First-principles data

orthorhombic CsCuAlF$_6$ [No. 62] by HSE06 -> largest sphere-integrated Cu moment magnitude 0.84 μ_B